Calculated properties

Na₂SrBe₂F₈ (space group #166) | DFT-HSE06 | cell volume (hexagonal axes) 457.4 Å³ | number of formula units Z 3
AlGa₃Se₄F₄ (space group #156) | r²SCAN+D3(BJ) | unit-cell volume (12 atoms) 255.8 Å³ | volume per atom 21.32 Å³